| Compound | Symmetry | Theory | Shear modulus [GPa] | Young's modulus [GPa] |
|---|---|---|---|---|
| PtScAs | F-43m, cubic | r2SCAN+rVV10 | 52 | 137 |